First-principles data

According to r2SCAN meta-GGA, trigonal Ti$_{4}$W$_{5}$ (space group P$\bar{3}$m1) (-2% biaxial strain parallel to (10$\bar{1}$0)) has a mean atomic volume of 15.7 Å³ per atom. According to r2SCAN meta-GGA, tetragonal ZrVAl$_{6}$ (space group P4/mmm) has an electric field gradient V$_{zz}$ at Zr of -2.23 ×10²¹ V/m², a zirconium electric field gradient (EFG) asymmetry parameter of 0.00, an unsigned quadrupole coupling constant (QCC) of Zr of 9.48 MHz, a highest NQR transition frequency for Zr of 2.84 MHz, an electric field gradient V$_{zz}$ at V of -4.95 ×10²¹ V/m² and a vanadium electric field gradient (EFG) asymmetry parameter of 0.00. At the r2SCAN meta-GGA level, La2Rh4Bi3 (space group Cmce) shows an electronic density of states N(E$_{F}$) with SO coupling of 0.63 per eV per atom. According to r²SCAN+U, MoCoSr2O6 (space group P21/c) has an E(VB) − E(VB−1) in the spin channel of the valence-band maximum of 0.00 eV.